Computed values

Crystal	Space group	System	Method	Result
BaAlSn	Pnma	-	DFT (r2SCAN)	formation enthalpy -0.51 eV per atom
trigonal ZnNiSb₂	P-3m1	keeping the AuNiSb₂ lattice	HISS	calculated bandgap 0.00 eV
rhombohedral Sc₃AlO₆	R-3	-	GW (G0W0@r2SCAN)	calculated lowest direct bandgap 7.32 eV; quasiparticle weight at the valence band maximum 0.78; Z(CBM) 0.80
monoclinic Cs₂H₂As₂O₇	C2/c	-	DFT (r2SCAN)	⟨V_Bader⟩(Cs) 36.6 Å³; ⟨V_Bader⟩(H) 1.3 Å³; ⟨V_Bader⟩(As) 8.3 Å³; ⟨V_Bader⟩(O) 18.5 Å³
triclinic AgCoF₄	P-1	-	hybrid DFT (HSE06)	largest absolute integrated magnetization in any Co atomic sphere 3.07 μ_B; largest absolute integrated magnetization in any F atomic sphere 0.19 μ_B
YbYS3	Cmcm	-	DFT (r2SCAN)	volume per atom 22.3 Å^3/atom
Tl5PuSe4	C2/m	-	r2SCAN+rVV10 shifted to the HSE06 gap	static index of refraction (electronic only) 3.18; electronic dielectric constant 10.1; refractive index at a wavelength of 589 nm 3.81; birefringence in the long-wavelength limit 0.181; birefringence Δn at 589 nm 0.389; direct absorption onset at α = 1 μm⁻¹ 1.08 eV
PrVGe3	P63/mmc	(10-11) surface, ending in half a plane of Ge over Ge	DFT (r2SCAN)	work function Φ 4.35 eV